DFT results

crystal & space group & system & theory & result \\
\hline
IrV$_5$ & Cmmm, orthorhombic & (010) surface, film thickness 18.7 Å & r2SCAN & γ$_{surf}$ 3.30 J m-2 \\
Sc4S3 & Cmmm & - & OFR2 & density of electronic states g(E) within roughly 0.4 eV on either side of the Fermi level 0.552 states/eV per atom \\